Sb2O3 (space group Pnma) by r2SCAN → formation energy with respect to competing phases 14 meV atom⁻¹
Ti₅W₄Os₃Cu₆ (space group P4mm) by PBE → formation energy with respect to competing phases 30 meV atom⁻¹, E_coh 6.17 eV atom⁻¹, electronic density of states at the Fermi level N(E_F) 0.38 per eV per atom
K₂Ba₂W₃O₁₂ (space group P1) by r2SCAN → formation energy with respect to competing phases 57 meV atom⁻¹
Hg3Sb2OF6 (space group C2) by r2SCAN → formation energy with respect to competing phases 71 meV atom⁻¹
LiSbSiO₅ (space group C2/c) by r2SCAN → formation energy with respect to competing phases 2 meV atom⁻¹
Be3Ti5Ta2N9 (space group R3m) by r2SCAN → formation energy with respect to competing phases 32 meV atom⁻¹, electronic density of states at the Fermi level N(E_F) 0.27 per eV per atom
Rb2TiIrO6 (space group Cmc21) by r2SCAN → formation energy with respect to competing phases 44 meV atom⁻¹
Ca₂AlCl₇ (space group C2) by r2SCAN → formation energy with respect to competing phases 30 meV atom⁻¹